Task: estimate the r²SCAN result for orthorhombic Mg$_{4}$In$_{3}$ in Immm, #71.
Answer: volume of the unit cell 317.1 Å³ and number of formula units Z 2

Task: estimate the r²SCAN result for tetragonal Pt$_{9}$AgGa$_{2}$ in P4/mmm, #123.
Answer: cell volume V (Z = 1) 182.2 Å³

Q: What does r2SCAN+D3(BJ) give for monoclinic CaRhSn$_{2}$ in P2$_{1}$/m, #11?
A: The volume of the conventional unit cell (8 atoms) is 173.9 Å³.

Q: What does r2SCAN+rVV10 give for orthorhombic LiYPaS$_{4}$ in Imma, #74?
A: The unit-cell volume (Z = 4) is 710.9 Å³ and the volume per atom is 25.39 Å³.

Task: estimate the r²SCAN result for orthorhombic PdSnS in Pca2$_{1}$, #29.
Answer: unit-cell volume 235.5 Å³, number of formula units Z 4 and volume per atom 19.62 Å³

Q: What does r²SCAN give for trigonal Rb$_{2}$PrGdO$_{4}$ in P$\bar{3}$m1, #164?
A: The cell volume V is 147.9 Å³ and the number of atoms in the cell is 8.

Task: estimate the r²SCAN result for monoclinic Zr$_{3}$Cu$_{2}$Al$_{4}$ in C2/m, #12.
Answer: cell volume 309.6 Å³ and number of formula units Z 2

Task: estimate the GGA-PBE result for KAl3(SO4)2(OH)6 in R-3m.
Answer: unit-cell volume (hexagonal axes, 78 atoms) 768.3 Å³ and volume per atom 9.850 Å³

Q: What does r²SCAN give for orthorhombic magnesium orthosilicate (Mg$_{2}$SiO$_{4}$) in Cmc2$_{1}$, #36?
A: The unit cell volume is 242.8 Å³ and the number of atoms in the cell is 28.

Q: What does HISS give for hexagonal Sr$_{5}$Ca in P$\bar{6}$2m, #189?
A: The unit cell volume is 336.9 Å³, the number of atoms in the cell is 6 and the volume per atom is 56.15 Å³.

Task: estimate the optB88-vdW result for wolframite nickel tungstate.
Answer: unit cell volume (12 atoms) 128.6 Å³

Q: What does r²SCAN give for YCo6Sn6 in Immm?
A: The unit cell volume is 436.0 Å³ and the number of atoms in the cell is 26.

Q: What does PBE+D3 give for SnSSe in P21/m?
A: The volume of the conventional unit cell is 150.2 Å³ and the number of atoms in the cell is 6.

Task: estimate the GGA-PBEsol result for rhombohedral Al$_{7}$PN$_{2}$Sb$_{4}$ in R3m, #160.
Answer: volume of the unit cell (hexagonal axes) 921.7 Å³ and number of formula units Z 3

Q: What does SevenNet-0 (machine-learned potential) give for CrCo2GaC in P4/mmm?
A: The volume of the conventional unit cell (5 atoms) is 54.11 Å³.

Task: estimate the r²SCAN result for WRu7 in P-6m2.
Answer: unit-cell volume 110.2 Å³, number of atoms in the cell 8 and volume per atom 13.77 Å³

Q: What does r²SCAN give for CuBe3GaO5 in R3m?
A: The cell volume (hexagonal axes) is 251.7 Å³ and the number of atoms in the cell is 30.

Q: What does GGA-PBE give for ilmenite cobalt titanate?
A: The unit cell volume (hexagonal axes) is 309.3 Å³ and the number of atoms in the cell is 30.

Q: What does r²SCAN give for beta-cristobalite aluminum phosphate?
A: The cell volume V (24 atoms) is 420.4 Å³.

Q: What does r2SCAN+rVV10 give for monoclinic calcium triphosphide (CaP$_{3}$) in C2/m, #12?
A: The unit cell volume is 319.4 Å³ and the number of atoms in the cell is 16.

Task: estimate the GGA-PBEsol result for monoclinic Sn$_{4}$HgSe$_{5}$ in C2/m, #12.
Answer: cell volume 513.0 Å³ and number of formula units Z 2

Q: What does revPBE+D3 give for rhombohedral rhenium trichloride (ReCl$_{3}$) in R$\bar{3}$m, #166?
A: The volume of the unit cell (hexagonal axes) is 1801 Å³ and the number of atoms in the cell is 72.

Q: What does mBEEF give for SrCaAl2Si2O8F2 in C2?
A: The volume of the conventional unit cell is 359.4 Å³ and the number of formula units Z is 2.

Task: estimate the GGA-PBEsol result for In3Ge2Bi2 in C2/m.
Answer: conventional cell volume (Z = 2) 378.4 Å³